According to r²SCAN, Sb on Si's site in amorphous HfSiO4 (mean over sites) (remark: the same calculation in HSE06 failed its lab check; a learned potential made the glass) has an E(+/0) - E$_{VBM}$ of 1.84 eV, an E(0/-) - E$_{VBM}$ of 1.29 eV and an E(+/-) - E$_{VBM}$ of 1.57 eV. At the r²SCAN level, BeZn4Se3Te2 (Imm2) (-1% uniaxial strain along [010]) shows a lowest Γ-point phonon frequency excluding acoustic modes (imaginary reported as negative) of 47.27 cm⁻¹, an orientationally averaged electronic relative permittivity ε$_{r}$,∞ of 6.855 and a directionally averaged long-wavelength refractive index of 2.618. At the HSE06 + spin-orbit coupling level, CB electrons in CsCuO (Cmcm) shows a largest ratio of power factor to scattering time at 300 K of 13 ×10¹⁰ W/(m K² s), a largest ratio of power factor to scattering time at 600 K of 29 ×10¹⁰ W/(m K² s) and a largest ratio of power factor to scattering time at 900 K of 45 ×10¹⁰ W/(m K² s). According to r2SCAN + spin-orbit coupling, CB electrons in Ge$_{3}$As$_{2}$Te$_{6}$ (R3m) (remark: The undoped crystal's own electrons and holes change the coefficient by 10 μV/K or more up to 10²⁰ per cm³ at 300 K, up to 10²⁰ at 600 K and up to 10²¹ at 900 K, and the second set's often at heavier doping and lower temperature too. Those values, of which some even have their sign reversed, hang on the overlap, and on giving electrons and holes the same relaxation time. r2SCAN can close a real gap. HSE06 gives these bands no gap) has a Seebeck coefficient at 900 K and a carrier concentration of 1e+18 cm⁻³ of 24 uV/K and a Seebeck coefficient at 900 K and a carrier concentration of 1e+19 cm⁻³ of 23 uV/K. At the r2SCAN+U+rVV10 level, RbMoBr$_{3}$Cl$_{3}$ (Cm) shows a net spin moment of 0.12 Bohr magnetons per atom. According to PBEsol+DMFT, CuS$_{2}$C$_{2}$O$_{6}$Cl$_{6}$ (P$\bar{1}$) has a largest long-lived d-shell local moment in the paramagnetic state of 0.963 μB and a largest unscreened (instantaneous) d-shell local moment of 0.987 μB. According to r2SCAN+rVV10, a disordered solid solution of Pt$_{0.857}$Mo$_{0.143}$S$_{2}$ (P$\bar{3}$m1) has a mean atomic volume of 19.0 Å3/atom. At the r2SCAN+U level, CuFeO(PO$_{4}$) (Pnma) shows an average vibrational frequency of the copper atoms of 203 cm⁻¹, an average vibrational frequency of the iron atoms of 247 cm⁻¹, an average vibrational frequency of the phosphorus atoms of 641 cm⁻¹ and an average vibrational frequency of the oxygen atoms of 499 cm⁻¹. According to r2SCAN+rVV10, Sc3Br7Cl (Cm) has a scandium 3d density of states at the Fermi energy per eV per scandium atom of 1.30, a bromine 4p density of states at the Fermi energy per eV per bromine atom of 0.038 and a chlorine 3p density of states at the Fermi energy per eV per chlorine atom of 0.062. At the r2SCAN+U level, BaSr7Co2Fe6O24 (Amm2) shows a net spin moment of 0.75 Bohr magnetons per atom. According to r²SCAN, TiAgAl (P2/m) has a bulk elastic modulus of 114 GPa. At the r2SCAN+rVV10 and r2SCAN level, Zr$_{2}$Se$_{3}$S$_{3}$ (Pm) shows a Raman shift Δν̃ of the most intense peak of 417 cm⁻¹, a percent area of the most intense Raman band of 29, an absolute Raman scattering efficiency of the strongest line of 5600 ×10⁻⁹ per cm per sr, a Raman efficiency (total) of 19000 ×10⁻⁹ per cm per sr and a ⟨ε$_{∞}$⟩ of 7.91. According to r2SCAN+U and PBEsol+U, Sr₃FeMoO₇ (I4mm, tetragonal) (remark: signs depend on the cell's orientation) has a piezoelectric strain constant d15 of 41.6 pC/N, a piezoelectric strain constant d31 of 2.3 pC/N and a piezoelectric strain constant d33 of -9.2 pC/N. According to optB88-vdW, Ta$_{2}$Sn$_{2}$S$_{7}$Se (P3m1) has an electronic DOS in a window of about ±0.4 eV centered on the Fermi energy of 0.307 states/eV per atom. At the r2SCAN with HSE06 band edges level, S on Cl's site in Sr2(CN2)Cl2 (C2/m) (in the growth that favours it most) shows an E$_{form}$ (E$_{F}$ at midgap) of 1.51 eV. According to r2SCAN+rVV10 and r2SCAN, MgCd$_{4}$S$_{5}$ (R3m) has an average ħω_LO of 39 meV. When HgTe (F-43m) is measured, the band gap is 0.0 eV (zincblende, 298 K, zero-gap, direct). According to HSE06+D3, zinc blende mercury telluride has a calculated band gap of 0.00 eV. At the r2SCAN + spin-orbit coupling level, CB electrons in C$_{10}$H$_{26}$O$_{6}$P$_{2}$Sn (P$\bar{1}$) shows a Seebeck coefficient at 600 K and a carrier concentration of 1e+18 cm⁻³ of -721 uV/K, a Seebeck coefficient at 600 K and a carrier concentration of 1e+19 cm⁻³ of -523 uV/K, a Seebeck coefficient at 600 K and a carrier concentration of 1e+20 cm⁻³ of -324 uV/K and a Seebeck coefficient at 600 K and a carrier concentration of 1e+21 cm⁻³ of -122 uV/K. According to r2SCAN+rVV10, Rb$_{3}$LiU$_{2}$Te$_{6}$ (C2/m) has a size of the spin moment per uranium atom with spin-orbit interaction included of 2.07 μB and a total spin moment M$_{spin}$ with spin–orbit coupling (SOC) of 3.82 μB per formula unit. At the r²SCAN level, Co$_{2}$NbIn (Fm$\bar{3}$m) shows a position of the reflectivity dip of 500 nm and a reflectivity at the dip wavelength of 57 %. According to HSE06, GePb$_{2}$Si$_{2}$C$_{4}$Sn (P1) ([001] axis strained uniaxially by -1%) (remark: without LO-TO splitting) has a top zone-centre optical mode of 756 cm⁻¹. At the r2SCAN+U level, Mn$_{6}$OF$_{11}$ (C2) (absolute temperature 300 K) shows a median MFP of heat-carrying phonons of 11 nm, a thermal-conductivity-weighted median phonon group velocity of 2.7 km/s and a τ$_{median}$ of heat-conducting phonons of 3.1 ps. According to r2SCAN with HSE06 band edges, nitrogen on the phosphorus site in BaP$_{10}$ (Cmc2$_{1}$) (lattice site 4a (0 0.19 0.58), growth environment most favourable for its incorporation) has an E$_{form}$ (E$_{F}$ at midgap) of 1.25 eV. At the r2SCAN+rVV10 with HSE06 band edges level, the tellurium vacancy in LaSb$_{3}$Te$_{6}$ (P2$_{1}$/m) (site multiplicity 2, Wyckoff letter e, coordinates 0.13 0.25 0.48) (remark: further charges may be stable) shows a 0–0 transition energy for hole capture starting from charge state +1 of 0.49 eV, a Franck–Condon shift for hole capture at charge +1 of 0.40 eV, a mean energy of the phonons coupled to hole capture by a centre of charge +1 of 9 meV, a lower bound on the Huang–Rhys factor S for hole capture in charge state +1 of 41.8 and a crossing-point barrier for nonradiative multiphonon hole capture by the center in charge state +1 of 0.01 eV.